With r²SCAN+rVV10, we obtain for the 121Sb Mössbauer spectrum of Ga4BiSb2Te (I-42m, no. 121) an isomer shift at Sb nuclei (InSb standard) of -0.04 mm/s, an electric quadrupole interaction parameter eQV_zz for antimony of -0.59 mm/s, a Sb-site V_zz of 1.34 ×10²¹ V/m² and an EFG asymmetry parameter η at the Sb site of 0.00.